{"compound": "YBiAs2O8", "space_group": "I-4m2", "method": "DFT-r2SCAN", "remark": "signs depend on the cell's orientation", "piezoelectric matrix element d15 (strain-charge form) [pC/N]": 7.7, "piezoelectric matrix element d31 (strain-charge form) [pC/N]": 2.7}